First-principles data

We ran r2SCAN+rVV10 on C14H15FN4O4 in P-1 and found that its effective electron mass in the a direction is 3.6 mₑ.
When C5H11NO2 in Pnma is calculated with r2SCAN+rVV10, the effective electron mass in the c direction is 1.1 mₑ, the effective electron mass in the a direction is 3.0 mₑ and the conduction-band effective mass along b is 3.2 mₑ.
When Rb2Y2USe6 in C2/m is calculated with r2SCAN+rVV10, the effective electron mass in the a direction is 4.9 mₑ and the conduction-band effective mass along b is 6.5 mₑ.
When KDA (potassium arsenate monobasic) in I-42d is calculated with DFT (r2SCAN), the in-plane electron effective mass m*_ab is 0.52 mₑ and the effective electron mass in the c direction is 0.59 mₑ.
We ran DFT (r2SCAN) on Be2(BO3)(OH) in Pbca and found that its conduction-band effective mass along b is 0.54 mₑ, its effective electron mass in the c direction is 0.55 mₑ and its effective electron mass in the a direction is 0.58 mₑ.
We ran r2SCAN+U on HKMnO10P3 in C2/c and found that its effective electron mass in the c direction is 0.59 mₑ and its conduction-band effective mass along b is 0.66 mₑ.
When AlCa11Sb9 in Iba2 is calculated with r2SCAN+rVV10, the conduction-band effective mass along b is 0.64 mₑ, the effective electron mass in the c direction is 1.5 mₑ and the effective electron mass in the a direction is 10 mₑ.
We ran r2SCAN+rVV10 on BS (boron monosulfide) in R3m and found that its in-plane electron effective mass m*_ab is 0.30 mₑ and its effective electron mass in the c direction is 2.6 mₑ.
We ran r2SCAN+rVV10 on Rb2SrUS4 in P2/m and found that its electron effective mass at 2° from the a axis is 1.7 mₑ and its conduction-band effective mass along b is 2.2 mₑ.
When Fr3Rb2AtO6 in C2/m is calculated with DFT (r2SCAN), the effective mass of electrons at an angle of 12° to [10−1] is 0.46 mₑ, the effective mass of electrons at an angle of 12° to [101] is 0.54 mₑ and the conduction-band effective mass along b is 0.58 mₑ.
When C10H7N5O2 in Cc is calculated with r2SCAN+rVV10, the electron effective mass in a direction tilted 3 degrees from the perpendicular to the ab plane is 3.0 mₑ, the conduction-band effective mass along b is 26 mₑ and the electron effective mass at 3° from the a axis is 26 mₑ.
We ran DFT (r2SCAN) on Cs2H3Li in Cmcm and found that its conduction-band effective mass along b is 0.70 mₑ, its effective electron mass in the a direction is 0.82 mₑ and its effective electron mass in the c direction is 0.83 mₑ.
We ran DFT (r2SCAN) on YAlO2S in P4mm and found that its in-plane electron effective mass m*_ab is 0.69 mₑ and its effective electron mass in the c direction is 0.34 mₑ.
When S5Tl2U2 in Cmce is calculated with r2SCAN+rVV10, the effective electron mass in the c direction is 17 mₑ and the conduction-band effective mass along b is 20 mₑ.
We ran DFT (r2SCAN) on AgCa2O6W in P21/c and found that its electron effective mass in a direction tilted 13 degrees from the perpendicular to the ab plane is 1.3 mₑ, its conduction-band effective mass along b is 1.7 mₑ and its electron effective mass at 13° from the a axis is 2.3 mₑ.
When Ba2MgPuS5 in Cmc21 is calculated with r2SCAN+rVV10, the effective electron mass in the a direction is 5.4 mₑ, the conduction-band effective mass along b is 14 mₑ and the effective electron mass in the c direction is 40 mₑ.